formula & space group & functional & result \\
\hline
Hf$_2$N & P-3m1, #164 & r²SCAN+SOC & unit cell volume 46.38 Å³; number of formula units Z 1 \\
YCu5S4 & Pna21 & r²SCAN+rVV10 & unit cell volume 665.6 Å³; number of atoms in the cell 40 \\
Mg5La6Ag & Cmmm & PBEsol & unit cell volume 701.6 Å³; number of formula units Z 2 \\
layered perovskite Rb$_2$MnF$_4$ & - & PBEsol & unit cell volume (Z = 2) 243.6 Å³; volume per atom 17.40 Å³ \\
YZrZn$_2$ & P4/mmm, #123 & r2SCAN & unit cell volume 81.20 Å³; number of formula units Z 1; volume per atom 20.30 Å³ \\
ThS & Fm-3m & r2SCAN & unit cell volume (Z = 4) 187.5 Å³ \\
Ti13Mn5Cu6O4 & Cm & r2SCAN & unit cell volume (56 atoms) 726.9 Å³; volume per atom 12.98 Å³ \\
NaBa$_2$Cu$_3$S$_5$ & C2/m, #12 & HSE06 & unit cell volume (44 atoms) 947.8 Å³ \\
MgInAl$_{10}$ & C2/m, #12 & PBE & unit cell volume (Z = 2) 428.1 Å³ \\
CSi$_2$ & P3m1, #156 & PBEsol & unit cell volume (6 atoms) 75.89 Å³ \\
ZrSe2 & Fm-3m & r²SCAN+D3(BJ) & unit cell volume (12 atoms) 281.2 Å³ \\
YCoRhSi$_2$ & I-4m2, #119 & r2SCAN & unit cell volume (Z = 2) 154.0 Å³; volume per atom 15.40 Å³ \\